DFT results

[r2SCAN+rVV10 and r2SCAN] AgGaSiSe4 [I-4]: centre of the most intense infrared absorption band = 399 cm^-1, integrated molar absorption coefficient of the strongest IR band = 701 km/mol, total IR intensity = 1676 km/mol, wavenumber of the highest-lying longitudinal polar phonon = 434 cm^-1
[r²SCAN] SrPtTeO6 [P312]: centre of the most intense infrared absorption band = 505 cm^-1, integrated molar absorption coefficient of the strongest IR band = 2726 km/mol, total IR intensity = 4562 km/mol, wavenumber of the highest-lying longitudinal polar phonon = 684 cm^-1
[r²SCAN] Ba₂MgC₆O₆N₆ [R3̄, rhombohedral]: centre of the most intense infrared absorption band = 1483 cm^-1, integrated molar absorption coefficient of the strongest IR band = 7259 km/mol, total IR intensity = 16359 km/mol, wavenumber of the highest-lying longitudinal polar phonon = 1589 cm^-1
[r2SCAN+rVV10 and r2SCAN] MgGa₂TeSe₃ [P1, triclinic]: centre of the most intense infrared absorption band = 277 cm^-1, integrated molar absorption coefficient of the strongest IR band = 270 km/mol, total IR intensity = 1593 km/mol, wavenumber of the highest-lying longitudinal polar phonon = 307 cm^-1
[r²SCAN] BaZnAlF₇ [P2₁/c, monoclinic]: centre of the most intense infrared absorption band = 588 cm^-1, integrated molar absorption coefficient of the strongest IR band = 414 km/mol, total IR intensity = 2726 km/mol, wavenumber of the highest-lying longitudinal polar phonon = 676 cm^-1
[r²SCAN] LiBiPd₂O₄ [P4/nmm, tetragonal]: centre of the most intense infrared absorption band = 554 cm^-1, integrated molar absorption coefficient of the strongest IR band = 1541 km/mol, total IR intensity = 3861 km/mol, wavenumber of the highest-lying longitudinal polar phonon = 600 cm^-1
[r²SCAN] Ba₃SrO₄ [Cmmm, orthorhombic]: centre of the most intense infrared absorption band = 91 cm^-1, integrated molar absorption coefficient of the strongest IR band = 1125 km/mol, total IR intensity = 5782 km/mol, wavenumber of the highest-lying longitudinal polar phonon = 423 cm^-1
[r2SCAN and PBEsol+U] Ba3SmRu2O9 [P63/mmc]: centre of the most intense infrared absorption band = 603 cm^-1, integrated molar absorption coefficient of the strongest IR band = 4862 km/mol, total IR intensity = 17262 km/mol, wavenumber of the highest-lying longitudinal polar phonon = 712 cm^-1
[r2SCAN and PBEsol+U] Cu2InO4 [I41/a]: centre of the most intense infrared absorption band = 497 cm^-1, integrated molar absorption coefficient of the strongest IR band = 1041 km/mol, total IR intensity = 2988 km/mol, wavenumber of the highest-lying longitudinal polar phonon = 639 cm^-1
[r2SCAN and HSE06] Na3OsO4(OH)2 [P21/m]: centre of the most intense infrared absorption band = 3562 cm^-1, integrated molar absorption coefficient of the strongest IR band = 1218 km/mol, total IR intensity = 6128 km/mol, wavenumber of the highest-lying longitudinal polar phonon = 3589 cm^-1
[r²SCAN] LiGeNbO₅ [Pnma, orthorhombic]: centre of the most intense infrared absorption band = 692 cm^-1, integrated molar absorption coefficient of the strongest IR band = 2072 km/mol, total IR intensity = 8469 km/mol, wavenumber of the highest-lying longitudinal polar phonon = 980 cm^-1
[r2SCAN+rVV10 and r2SCAN] Ga₃AsSe₃ [Cm, monoclinic]: centre of the most intense infrared absorption band = 283 cm^-1, integrated molar absorption coefficient of the strongest IR band = 247 km/mol, total IR intensity = 1368 km/mol, wavenumber of the highest-lying longitudinal polar phonon = 307 cm^-1